Computed values

tetragonal Ce8Gd2O19 (space group P-4m2) by r2SCAN+U -> shear modulus 72 GPa, Young's modulus 190 GPa